Calculated properties

Rb3YSb2Se6 in No. 12 by r2SCAN+rVV10 → unit cell volume 728.9 Å³, number of formula units Z 2
PmPuBr5 in No. 11 by r2SCAN+rVV10 → unit cell volume 429.5 Å³, number of formula units Z 2
SrCu2O2 in No. 141 by MACE-MPA-0 (machine-learned potential) → unit cell volume 301.5 Å³, number of formula units Z 4
PdNiSi4 in No. 166 by OFR2 → cell volume V (hexagonal axes) 260.7 Å³, number of formula units Z 3
BaSrCa2Sn2 in No. 31 by PET-MAD-S 1.6 (machine-learned potential) → unit cell volume 438.2 Å³, number of formula units Z 2
AlCu in No. 123 by PBEsol → volume of the unit cell 26.01 Å³, number of atoms in the cell 2
Ga5PAs4 in No. 82 by MACE-MPA-0 (machine-learned potential) → volume of the conventional unit cell (20 atoms) 460.5 Å³
RuCuP in No. 216 by r²SCAN → conventional cell volume 160.8 Å³, number of atoms in the cell 12
Sr3Pb5O8 in No. 8 by PBEsol → volume of the unit cell 563.6 Å³, number of atoms in the cell 32
AuAgZn2 in Fm-3m by PBE+D3(BJ) → unit cell volume 245.5 Å³, number of formula units Z 4
SnGe4Pb7 in No. 156 by r²SCAN → unit cell volume (12 atoms) 343.1 Å³
orthorhombic SiSe2 by PBE+D3 → volume of the unit cell 343.6 Å³, number of formula units Z 4